crystal	method	remark	Cahill-Pohl minimum thermal conductivity at 300 K [W/(m K)]	Cahill-Pohl minimum thermal conductivity at high temperature [W/(m K)]	longitudinal speed of sound [km/s]	transverse speed of sound [km/s]
amorphous Si36C29N35 (at.%, 2.756 g/cc)	r2SCAN+rVV10	a learned potential made the glass	1.6	2.5	10.1	5.94
amorphous C78H22 (at.%, 2.332 g/cc)	r2SCAN+rVV10	a learned potential made the glass	1.9	4.1	12.4	7.11
amorphous 43.1MgO·19.8Al2O3·37.1SiO2	r2SCAN+rVV10	a learned potential made the glass	1.3	1.6	7.09	3.89
amorphous 61.5Ga2O3·16.5In2O3·16.5ZnO·5.5Al2O3	r2SCAN+rVV10	a learned potential made the glass	1.0	1.2	5.47	2.82